Simulation summary

Within HSE06 + SOC, conduction electrons in SrAl2Ge2O8 (P-3, No. 147) is found to have a thermoelectric power at 300 K and a carrier density of 1e+18 cm⁻³ of -389 uV/K, a thermoelectric power at 300 K and a carrier density of 1e+19 cm⁻³ of -199 uV/K and a thermoelectric power at 300 K and a carrier density of 1e+20 cm⁻³ of -61 uV/K.
Within r2SCAN + SOC, p-type transport in Hg3TeS2 (Cc, No. 9) (remark: The undoped crystal's own electrons and holes change the coefficient by 10 μV/K or more up to 10¹⁹ per cm³ at 300 K, up to 10²⁰ at 600 K and up to 10²⁰ at 900 K, and the second set's often at heavier doping and lower temperature too. Those values, of which some even have their sign reversed, hang on the gap, and on giving electrons and holes the same relaxation time. r2SCAN usually makes a gap too narrow) is found to have a thermoelectric power at 300 K and a carrier density of 1e+18 cm⁻³ of -51 uV/K, a thermoelectric power at 300 K and a carrier density of 1e+19 cm⁻³ of 114 uV/K, a thermoelectric power at 300 K and a carrier density of 1e+20 cm⁻³ of 123 uV/K and a thermoelectric power at 300 K and a carrier density of 1e+21 cm⁻³ of 50 uV/K.